When InY2Ag (space group P4/mmm, tetragonal) is calculated with PET-MAD-S 1.6 (machine-learned potential), the unit cell volume (4 atoms) is 101.3 Å³ and the volume per atom is 25.31 Å³.
We ran r²SCAN+rVV10 on Cs2PbCdBr6 (space group Fm-3m, cubic) and found that its unit cell volume is 1468 Å³ and its number of formula units Z is 4.
We ran WC on SrAgPdGe2 (space group I-4m2, tetragonal) and found that its unit cell volume is 204.5 Å³ and its number of formula units Z is 2.
When B1 indium nitride is calculated with DFT-PBEsol, the unit cell volume (8 atoms) is 100.5 Å³.
When LaRu2In2B (space group P4/mmm, tetragonal) is calculated with DFT-PBEsol, the unit cell volume (6 atoms) is 109.6 Å³.
We ran DFT (LDA) on alpha-V2O5 (space group Pmmn) (remark: doubtful: it relaxed to a cell whose proportions differ from the given one's by over 8%) and found that its unit cell volume is 163.0 Å³ and its number of atoms in the cell is 14.
We ran HSE06+D3 on C3H8ClNO4 (space group P21/c, monoclinic) and found that its unit cell volume (Z = 4) is 618.6 Å³.
When HgGa2GeP4 (space group I-42m) is calculated with DFT-r2SCAN, the unit cell volume is 339.8 Å³ and the number of formula units Z is 2.
When Y3Ge2 (space group R-3, rhombohedral) is calculated with DFT-PBEsol, the unit cell volume (hexagonal axes) is 1111 Å³ and the number of atoms in the cell is 45.
When YbScNiSi2 (space group C2/m, monoclinic) is calculated with DFT-r2SCAN, the unit cell volume (Z = 4) is 345.4 Å³.
When Sc4Sb2BiP (space group P-3m1) is calculated with r²SCAN+SOC, the unit cell volume (Z = 1) is 193.3 Å³ and the volume per atom is 24.16 Å³.
We ran PET-OMat-S (machine-learned potential) on Mg4CuGa (space group I422, tetragonal) and found that its unit cell volume is 230.8 Å³ and its number of atoms in the cell is 12.
We ran r²SCAN+U+rVV10 on titanium tribromide (space group Cmcm, orthorhombic) and found that its unit cell volume (Z = 4) is 457.0 Å³.
When Cd5HgTe6 (space group P31m, trigonal) is calculated with PET-OMAD-S (machine-learned potential), the unit cell volume (12 atoms) is 411.8 Å³.
We ran LAK on potassium cadmium trichloride (space group Pm-3m, cubic) and found that its unit cell volume (Z = 1) is 143.1 Å³.
We ran r²SCAN+rVV10 on Sn4TeSeS2 (space group P2/m, monoclinic) and found that its unit cell volume is 212.9 Å³ and its number of formula units Z is 1.